Pt₃Rh₈ in C2/m by r²SCAN -> absorptive part of the interband relative permittivity at 3 eV 15, absorptive part of the interband relative permittivity at 5 eV 3.9
Ga₂Mg₂Zn in Amm2 by r²SCAN -> absorptive part of the interband relative permittivity at 3 eV 9.8, absorptive part of the interband relative permittivity at 5 eV 2.4
Hf₃Ni₂Zr₂ in C2/m by r²SCAN -> absorptive part of the interband relative permittivity at 3 eV 13, absorptive part of the interband relative permittivity at 5 eV 8.9
MgN₆Sc₅ in C2/m by r²SCAN -> absorptive part of the interband relative permittivity at 3 eV 5.4, absorptive part of the interband relative permittivity at 5 eV 3.8
Au₄Ba₂CaGa₃ in P4̄m2 by r²SCAN -> absorptive part of the interband relative permittivity at 0.5 eV 69, absorptive part of the interband relative permittivity at 0.75 eV 58, absorptive part of the interband relative permittivity at 1 eV 31, absorptive part of the interband relative permittivity at 1.25 eV 25, absorptive part of the interband relative permittivity at 1.5 eV 22, absorptive part of the interband relative permittivity at 2 eV 16
ScSe₃Sn in Cmc2₁ by r2SCAN+rVV10 -> absorptive part of the interband relative permittivity at 0.5 eV 1.6, absorptive part of the interband relative permittivity at 0.75 eV 4.2, absorptive part of the interband relative permittivity at 1 eV 2.5, absorptive part of the interband relative permittivity at 1.25 eV 1.4, absorptive part of the interband relative permittivity at 1.5 eV 1.1, absorptive part of the interband relative permittivity at 2 eV 6.8
Ge₂MgRu in Cmcm by r²SCAN -> absorptive part of the interband relative permittivity at 0.5 eV 35, absorptive part of the interband relative permittivity at 0.75 eV 49, absorptive part of the interband relative permittivity at 1 eV 20, absorptive part of the interband relative permittivity at 1.25 eV 17, absorptive part of the interband relative permittivity at 1.5 eV 18, absorptive part of the interband relative permittivity at 2 eV 18
Ni₃Pt₄Si in I4/mmm by r²SCAN -> absorptive part of the interband relative permittivity at 0.5 eV 63, absorptive part of the interband relative permittivity at 0.75 eV 58, absorptive part of the interband relative permittivity at 1 eV 54, absorptive part of the interband relative permittivity at 1.25 eV 38, absorptive part of the interband relative permittivity at 1.5 eV 29, absorptive part of the interband relative permittivity at 2 eV 24
Ag₄BaLa₃ in P4/mmm by r²SCAN -> absorptive part of the interband relative permittivity at 3 eV 6.8, absorptive part of the interband relative permittivity at 5 eV 5.7
Hf₃Ir₁₂Sc in P4/mmm by r²SCAN -> absorptive part of the interband relative permittivity at 0.5 eV 60, absorptive part of the interband relative permittivity at 0.75 eV 38, absorptive part of the interband relative permittivity at 1 eV 36, absorptive part of the interband relative permittivity at 1.25 eV 45, absorptive part of the interband relative permittivity at 1.5 eV 25, absorptive part of the interband relative permittivity at 2 eV 23
NbV₃W₂ in Cmmm by r²SCAN -> absorptive part of the interband relative permittivity at 3 eV 21, absorptive part of the interband relative permittivity at 5 eV 21
In₃La₂Mg₂ in Cmcm by r²SCAN -> absorptive part of the interband relative permittivity at 0.5 eV 30, absorptive part of the interband relative permittivity at 0.75 eV 25, absorptive part of the interband relative permittivity at 1 eV 28, absorptive part of the interband relative permittivity at 1.25 eV 29, absorptive part of the interband relative permittivity at 1.5 eV 26, absorptive part of the interband relative permittivity at 2 eV 26
Cu₅Sb in Cmmm by r²SCAN -> absorptive part of the interband relative permittivity at 0.5 eV 46, absorptive part of the interband relative permittivity at 0.75 eV 26, absorptive part of the interband relative permittivity at 1 eV 18, absorptive part of the interband relative permittivity at 1.25 eV 15, absorptive part of the interband relative permittivity at 1.5 eV 16, absorptive part of the interband relative permittivity at 2 eV 12
C₂Hf₄InSi in P6̄m2 by r²SCAN -> absorptive part of the interband relative permittivity at 0.5 eV 42, absorptive part of the interband relative permittivity at 0.75 eV 29, absorptive part of the interband relative permittivity at 1 eV 29, absorptive part of the interband relative permittivity at 1.25 eV 27, absorptive part of the interband relative permittivity at 1.5 eV 24, absorptive part of the interband relative permittivity at 2 eV 19
B₂Ca₂Rh₅Sb in P4/mbm by r²SCAN -> absorptive part of the interband relative permittivity at 3 eV 12, absorptive part of the interband relative permittivity at 5 eV 9.9
Ir₃NiSc₂Si₄ in P4̄m2 by r²SCAN -> absorptive part of the interband relative permittivity at 3 eV 12, absorptive part of the interband relative permittivity at 5 eV 7.4
ordered ScSe₀.₈S₀.₂ in Immm by r²SCAN -> absorptive part of the interband relative permittivity at 0.5 eV 21, absorptive part of the interband relative permittivity at 0.75 eV 7.2, absorptive part of the interband relative permittivity at 1 eV 4.9, absorptive part of the interband relative permittivity at 1.25 eV 3.8, absorptive part of the interband relative permittivity at 1.5 eV 3.4, absorptive part of the interband relative permittivity at 2 eV 2.6
Al₅Cr₂Hf in I4/mmm by r²SCAN -> absorptive part of the interband relative permittivity at 0.5 eV 37, absorptive part of the interband relative permittivity at 0.75 eV 28, absorptive part of the interband relative permittivity at 1 eV 36, absorptive part of the interband relative permittivity at 1.25 eV 36, absorptive part of the interband relative permittivity at 1.5 eV 29, absorptive part of the interband relative permittivity at 2 eV 24
Al₃Ru₄Sc₂ in P3̄m1 by r²SCAN -> absorptive part of the interband relative permittivity at 3 eV 14, absorptive part of the interband relative permittivity at 5 eV 13
CrRh₆W in P4/mmm by r²SCAN -> absorptive part of the interband relative permittivity at 3 eV 31, absorptive part of the interband relative permittivity at 5 eV 6.4
HfIr₅Sc₄ in P4/mmm by r²SCAN -> absorptive part of the interband relative permittivity at 0.5 eV 37, absorptive part of the interband relative permittivity at 0.75 eV 42, absorptive part of the interband relative permittivity at 1 eV 40, absorptive part of the interband relative permittivity at 1.25 eV 35, absorptive part of the interband relative permittivity at 1.5 eV 27, absorptive part of the interband relative permittivity at 2 eV 13
Ca₃Cu₂Sb₃ in Cmcm by r²SCAN -> absorptive part of the interband relative permittivity at 0.5 eV 11, absorptive part of the interband relative permittivity at 0.75 eV 7.6, absorptive part of the interband relative permittivity at 1 eV 9.5, absorptive part of the interband relative permittivity at 1.25 eV 9.2, absorptive part of the interband relative permittivity at 1.5 eV 11, absorptive part of the interband relative permittivity at 2 eV 10
LaMnRuSi2 in I-4m2 by r²SCAN -> absorptive part of the interband relative permittivity at 0.5 eV 14, absorptive part of the interband relative permittivity at 0.75 eV 19, absorptive part of the interband relative permittivity at 1 eV 29, absorptive part of the interband relative permittivity at 1.25 eV 25, absorptive part of the interband relative permittivity at 1.5 eV 22, absorptive part of the interband relative permittivity at 2 eV 19
BiHf₂Sb in P4mm by r²SCAN -> absorptive part of the interband relative permittivity at 3 eV 15, absorptive part of the interband relative permittivity at 5 eV 12
Rh₁₂ScTi₃ in P4/mmm by r²SCAN -> absorptive part of the interband relative permittivity at 3 eV 27, absorptive part of the interband relative permittivity at 5 eV 7.5
NiPtV₆ in Pm3̄ by r²SCAN -> absorptive part of the interband relative permittivity at 3 eV 18, absorptive part of the interband relative permittivity at 5 eV 8.7
CuRh₅W₄ in Pmmm by r²SCAN -> absorptive part of the interband relative permittivity at 3 eV 23, absorptive part of the interband relative permittivity at 5 eV 12
Ce2RhIr in P21/m by r²SCAN -> absorptive part of the interband relative permittivity at 3 eV 24, absorptive part of the interband relative permittivity at 5 eV 8.9
AlFe₂La₂ in P4/mbm by r²SCAN -> absorptive part of the interband relative permittivity at 3 eV 14, absorptive part of the interband relative permittivity at 5 eV 5.1
AlLaPd₄ in Cmmm by r²SCAN -> absorptive part of the interband relative permittivity at 0.5 eV 88, absorptive part of the interband relative permittivity at 0.75 eV 60, absorptive part of the interband relative permittivity at 1 eV 39, absorptive part of the interband relative permittivity at 1.25 eV 30, absorptive part of the interband relative permittivity at 1.5 eV 25, absorptive part of the interband relative permittivity at 2 eV 18
ordered Hf₀.₅Zr₀.₅As in P6₃mc by r²SCAN -> absorptive part of the interband relative permittivity at 3 eV 10, absorptive part of the interband relative permittivity at 5 eV 10
ordered Hf₀.₅Ti₁.₅Pd in P4mm by r²SCAN -> absorptive part of the interband relative permittivity at 3 eV 11, absorptive part of the interband relative permittivity at 5 eV 10